monoclinic Ni2FeSe3 [No. 11]
functional: r2SCAN+rVV10
distance to the convex hull: 83 meV/atom
cohesive energy (E_coh): 4.09 eV atom⁻¹
density of states at the Fermi level: 0.58 per eV per atom
bare electronic specific heat coefficient γ: 8.22 mJ/(mol K²)
crystal density: 6.33 g/cc

rhombohedral Ti2Fe3Ge2 [No. 160]
functional: r²SCAN
distance to the convex hull: 190 meV/atom
cohesive energy (E_coh): 4.70 eV atom⁻¹
density of states at the Fermi level: 0.23 per eV per atom
bare electronic specific heat coefficient γ: 3.71 mJ/(mol K²)
crystal density: 7.23 g/cc

Zr3PdSb7 [Pnma]
functional: r²SCAN
distance to the convex hull: 2 meV/atom
cohesive energy (E_coh): 4.15 eV atom⁻¹
density of states at the Fermi level: 0.28 per eV per atom
bare electronic specific heat coefficient γ: 7.3 mJ/(mol K²)
crystal density: 7.92 g/cc
ΔH_f (incl. SOC): -0.605 eV atom⁻¹

tetragonal TiGeSe [No. 129]
functional: r²SCAN
distance to the convex hull: 51 meV/atom
cohesive energy (E_coh): 4.55 eV atom⁻¹
density of states at the Fermi level: 0.24 per eV per atom
bare electronic specific heat coefficient γ: 1.68 mJ/(mol K²)
crystal density: 6.47 g/cc

Zr2Be2Zn [Cmmm]
functional: r²SCAN
distance to the convex hull: 0.0 meV/atom
cohesive energy (E_coh): 4.35 eV atom⁻¹
density of states at the Fermi level: 0.49 per eV per atom
bare electronic specific heat coefficient γ: 5.80 mJ/(mol K²)
crystal density: 5.71 g/cc

tetragonal FeRhGa2 [No. 123]
functional: r²SCAN
distance to the convex hull: 116 meV/atom
cohesive energy (E_coh): 4.29 eV atom⁻¹
density of states at the Fermi level: 0.18 per eV per atom
bare electronic specific heat coefficient γ: 1.68 mJ/(mol K²)
crystal density: 9.37 g/cc

orthorhombic Ag7Au2In2Sn [No. 44]
functional: r²SCAN
distance to the convex hull: 43 meV/atom
cohesive energy (E_coh): 2.97 eV atom⁻¹
density of states at the Fermi level: 0.25 per eV per atom
bare electronic specific heat coefficient γ: 7.0 mJ/(mol K²)
crystal density: 11.01 g/cc
ΔH_f (incl. SOC): -0.056 eV atom⁻¹

monoclinic Ti6As2O [No. 12]
functional: r²SCAN
distance to the convex hull: 42 meV/atom
cohesive energy (E_coh): 5.32 eV atom⁻¹
density of states at the Fermi level: 0.64 per eV per atom
bare electronic specific heat coefficient γ: 13.50 mJ/(mol K²)
crystal density: 5.73 g/cc

NaInPb [P4/nmm]
functional: r²SCAN
distance to the convex hull: 19 meV/atom
cohesive energy (E_coh): 2.31 eV atom⁻¹
density of states at the Fermi level: 0.21 per eV per atom
bare electronic specific heat coefficient γ: 1.47 mJ/(mol K²)
crystal density: 6.34 g/cc
ΔH_f (incl. SOC): -0.236 eV atom⁻¹

Ni6CuZn [P-6m2]
functional: r²SCAN
distance to the convex hull: 49 meV/atom
cohesive energy (E_coh): 4.17 eV atom⁻¹
density of states at the Fermi level: 0.71 per eV per atom
bare electronic specific heat coefficient γ: 13.36 mJ/(mol K²)
crystal density: 9.19 g/cc

monoclinic CoNi2Ir8 [No. 12]
functional: r²SCAN
distance to the convex hull: 27 meV/atom
cohesive energy (E_coh): 6.44 eV atom⁻¹
density of states at the Fermi level: 0.94 per eV per atom
bare electronic specific heat coefficient γ: 24.4 mJ/(mol K²)
crystal density: 19.36 g/cc
ΔH_f (incl. SOC): 0.010 eV atom⁻¹

Na3Ce2HfS6 [C2/m]
functional: r²SCAN
distance to the convex hull: 50 meV/atom
cohesive energy (E_coh): 4.86 eV atom⁻¹
density of states at the Fermi level: 0.45 per eV per atom
bare electronic specific heat coefficient γ: 12.7 mJ/(mol K²)
crystal density: 4.33 g/cc
ΔH_f (incl. SOC): -1.914 eV atom⁻¹

TiRuAs [Pnma]
functional: r²SCAN
distance to the convex hull: 36 meV/atom
cohesive energy (E_coh): 5.39 eV atom⁻¹
density of states at the Fermi level: 0.75 per eV per atom
bare electronic specific heat coefficient γ: 5.31 mJ/(mol K²)
crystal density: 8.29 g/cc

cubic VRuRhZn [No. 216]
functional: r²SCAN
distance to the convex hull: 19 meV/atom
cohesive energy (E_coh): 4.92 eV atom⁻¹
density of states at the Fermi level: 0.12 per eV per atom
bare electronic specific heat coefficient γ: 1.16 mJ/(mol K²)
crystal density: 10.05 g/cc

hexagonal Hf3Ti2Rh3 [No. 193]
functional: r²SCAN
distance to the convex hull: 2 meV/atom
cohesive energy (E_coh): 6.32 eV atom⁻¹
density of states at the Fermi level: 0.86 per eV per atom
bare electronic specific heat coefficient γ: 16.16 mJ/(mol K²)
crystal density: 11.24 g/cc
ΔH_f (incl. SOC): -0.728 eV atom⁻¹

Ca2IrCu3Sn4 [P-4m2]
functional: r²SCAN
distance to the convex hull: 88 meV/atom
cohesive energy (E_coh): 3.93 eV atom⁻¹
density of states at the Fermi level: 0.45 per eV per atom
bare electronic specific heat coefficient γ: 10.7 mJ/(mol K²)
crystal density: 7.36 g/cc
ΔH_f (incl. SOC): -0.329 eV atom⁻¹

tetragonal V8Ir [No. 139]
functional: r²SCAN
distance to the convex hull: 20 meV/atom
cohesive energy (E_coh): 5.20 eV atom⁻¹
density of states at the Fermi level: 1.08 per eV per atom
bare electronic specific heat coefficient γ: 22.86 mJ/(mol K²)
crystal density: 8.36 g/cc
ΔH_f (incl. SOC): -0.258 eV atom⁻¹

Zr3S [I-4]
functional: r²SCAN
distance to the convex hull: 58 meV/atom
cohesive energy (E_coh): 5.89 eV atom⁻¹
density of states at the Fermi level: 0.71 per eV per atom
bare electronic specific heat coefficient γ: 6.68 mJ/(mol K²)
crystal density: 6.51 g/cc

tetragonal Pd4Ag4Au5 [No. 87]
functional: r²SCAN
distance to the convex hull: 23 meV/atom
cohesive energy (E_coh): 3.56 eV atom⁻¹
density of states at the Fermi level: 0.29 per eV per atom
bare electronic specific heat coefficient γ: 9.0 mJ/(mol K²)
crystal density: 14.2 g/cc
ΔH_f (incl. SOC): -0.099 eV atom⁻¹

LaCuP2 [P4/nmm]
functional: r²SCAN
distance to the convex hull: 41 meV/atom
cohesive energy (E_coh): 4.64 eV atom⁻¹
density of states at the Fermi level: 0.25 per eV per atom
bare electronic specific heat coefficient γ: 2.32 mJ/(mol K²)
crystal density: 5.78 g/cc

rhombohedral Sc4CoPd2 [No. 166]
functional: r²SCAN
distance to the convex hull: 91 meV/atom
cohesive energy (E_coh): 4.71 eV atom⁻¹
density of states at the Fermi level: 0.49 per eV per atom
bare electronic specific heat coefficient γ: 8.05 mJ/(mol K²)
crystal density: 5.59 g/cc

ScZrRuAg [P4mm]
functional: r²SCAN
distance to the convex hull: 68 meV/atom
cohesive energy (E_coh): 5.15 eV atom⁻¹
density of states at the Fermi level: 0.85 per eV per atom
bare electronic specific heat coefficient γ: 8.00 mJ/(mol K²)
crystal density: 7.73 g/cc

Ca2ZnIn5 [I4/mmm]
functional: r²SCAN
distance to the convex hull: 108 meV/atom
cohesive energy (E_coh): 2.55 eV atom⁻¹
density of states at the Fermi level: 0.43 per eV per atom
bare electronic specific heat coefficient γ: 8.08 mJ/(mol K²)
crystal density: 6.09 g/cc

tetragonal Ca4Zn2N [No. 141]
functional: r²SCAN
distance to the convex hull: 43 meV/atom
cohesive energy (E_coh): 2.78 eV atom⁻¹
density of states at the Fermi level: 0.46 per eV per atom
bare electronic specific heat coefficient γ: 7.56 mJ/(mol K²)
crystal density: 3.07 g/cc